NdNi<sub>4</sub>Si (neodymium nickel silicide) (space group Cmmm), (110) surface plane, outermost layer NdNi, subsurface Ni | r2SCAN | electron work function: 3.23 eV